Ni3Sn2Bi2 (space group C2/m) | r²SCAN | volume of the unit cell: 269.9 Å³ | number of formula units Z: 2
BaIrV2O8 (space group No. 147) | r²SCAN | volume of the unit cell (Z = 1): 176.8 Å³ | volume per atom: 14.73 Å³
Al4P2AsSb (space group No. 25) | LDA | volume of the unit cell: 179.7 Å³ | number of formula units Z: 1
Ag2HgSiOTe3 (space group No. 8) | HSE06 | volume of the unit cell: 460.8 Å³ | number of atoms in the cell: 16
rock-salt ScN (space group No. 225) | r²SCAN | volume of the unit cell (8 atoms): 91.73 Å³
MnPdCl6 (space group No. 162) | r2SCAN+U+rVV10 | volume of the unit cell (8 atoms): 196.6 Å³
Mo2Re2S5Se3 (space group No. 6) | HSE06+D3(BJ) | volume of the unit cell (12 atoms): 207.3 Å³
InGaNAs (space group R3m) | PBEsol | volume of the unit cell (hexagonal axes): 226.3 Å³ | number of atoms in the cell: 12 | volume per atom: 18.86 Å³
HfZrAlN3 (space group No. 156) | LDA | volume of the unit cell (Z = 1): 62.10 Å³ | volume per atom: 10.35 Å³
ZrV2C3 (space group No. 139) | PBEsol | volume of the unit cell (12 atoms): 122.1 Å³ | volume per atom: 10.17 Å³
Ti3Mo (space group Fm-3m) | PBE | volume of the unit cell (16 atoms): 265.3 Å³
Cd3CSe (space group Pmmm) | PBE | volume of the unit cell: 110.1 Å³ | number of formula units Z: 1